Simulation summary

compound; space group; method; result
Ba3FeSbO7; I4mm, tetragonal; r²SCAN+U; density 6.43 g/cm³
PdNiSi4; P4/mmm, tetragonal; PBE; density of states within about 0.2 eV of the Fermi level 0.333 states/eV per atom